Simulation summary

- LaKTe₂ (space group R3̄m), missing Te atom: r²SCAN+rVV10 with HSE06 band edges (remark: further charges may be stable) zero-phonon line for hole capture in charge state +1 1.32 eV, lattice relaxation energy for hole capture by the +1 charge state 0.56 eV, mean phonon energy of the q → q + 1 hole-capture transition with q = +1 14 meV, lower bound to the Huang-Rhys S factor for hole capture at a centre in charge state +1 41.5, classical barrier ΔEb for non-radiative hole capture in the +1 charge state 0.25 eV, luminescence band maximum for radiative capture of a hole by the defect with charge +1 0.75 eV
- melt-quenched amorphous Te-Si-Ge (22 at.% Si and 20 at.% Ge, balance Te): r²SCAN+rVV10 (remark: a learned potential made the glass) harmonic cV at 500 K 0.257 J/(g K), harmonic cV at 600 K 0.259 J/(g K)
- Ag2Sc2TiS6 (space group P-31m): r2SCAN static εr 35.1
- Sn₂In₂KCl₇ (space group Imm2): r²SCAN+rVV10 K 3p orbital occupancy per atom 6.0, K 3p-band center vs. VBM (occupied states) -13.83 eV, In 5s orbital occupancy per atom 1.8, In 5s-band center vs. VBM (occupied states) -2.96 eV, In 5p orbital occupancy per atom 0.8, Sn 5s orbital occupancy per atom 1.8
- Pb₅SSe₃Te (space group R3m): LDA cell volume per atom 27.5 Å³/atom
- TiIrSi (space group P-62m): r2SCAN plasma frequency 2.34 eV, vF,rms 2.17 ×10⁵ m/s, resistivity–mean free path product (ρλ) 21.3 ×10⁻¹⁶ Ω m², ħω_p,min 1.93 eV, highest plasma frequency ωp in any direction 2.99 eV, resistivity–mean free path product along the best axis 14.1 ×10⁻¹⁶ Ω m²
- CuIr₃Rh₄ (space group C2/m): r2SCAN plasma frequency 4.27 eV, vF,rms 3.60 ×10⁵ m/s, resistivity–mean free path product (ρλ) 10.6 ×10⁻¹⁶ Ω m², ħω_p,min 4.18 eV, highest plasma frequency ωp in any direction 4.39 eV, resistivity–mean free path product along the best axis 10.1 ×10⁻¹⁶ Ω m²
- GaSc₇I₁₂ (space group R3̄): r²SCAN+rVV10 closest Sc–Ga contact distance 2.61 Å, closest Sc–I contact distance 2.92 Å
- Fe₂CaBa₃O₉ (space group P3̄m1), neutral missing Fe atom, 30-atom simulation cell: r²SCAN+rVV10 net magnetic moment of the simulation cell (spin only) 2 μ_B, largest single-site spin moment (m_max) 2.391 μ_B
- cubic ZnGa₂O₄(110)/orthorhombic Ag₂SeO₄(011): r²SCAN+rVV10 interfacial work of separation 1.18 J/m², smallest cross-interface atomic separation 1.99 Å, interface dipole 1.09 eV
- Pb3Ti2O7 (space group I4/mmm): r2SCAN principal component of the electric field gradient at the titanium site -0.49 ×10²¹ V/m², ηQ(Ti) 0.00, absolute value of eQV_zz/h at the titanium nucleus 2.91 MHz, frequency of the uppermost Ti NQR line 0.624 MHz
- Al₂Sr₃Ge₂ (space group Immm): r²SCAN with spin–orbit coupling (remark: The undoped crystal's own electrons and holes change the coefficient by 10 μV/K or more up to 10²¹ per cm³ at 300 K, up to 10²¹ at 600 K and up to 10²¹ at 900 K, and the second set's often at heavier doping and lower temperature too. Those values, of which some even have their sign reversed, hang on the overlap, and on giving electrons and holes the same relaxation time. r2SCAN can close a real gap. HSE06 gives these bands no gap) intrinsic Seebeck coefficient at 300 K with DOS scattering -15 uV/K, intrinsic Seebeck coefficient at 600 K with DOS scattering -12 uV/K, intrinsic Seebeck coefficient at 900 K with DOS scattering -7 uV/K